Computed values

Calculations on Y6AgTe3Se2 in C2/m with r2SCAN+rVV10 yield a resistivity times mean free path along worst axis of 36.5 ×10⁻¹⁶ Ω m². With r²SCAN, we obtain for tetragonal Sc₄HfPt₅ in P4/mmm a resistivity times mean free path along worst axis of 11.0 ×10⁻¹⁶ Ω m². With r²SCAN, we obtain for trigonal Zr₈Ga₄CN₃ in P-3m1 a resistivity times mean free path along worst axis of 32.1 ×10⁻¹⁶ Ω m². With r²SCAN, we obtain for ZrTaB3 in Cmcm a resistivity times mean free path along worst axis of 25.4 ×10⁻¹⁶ Ω m².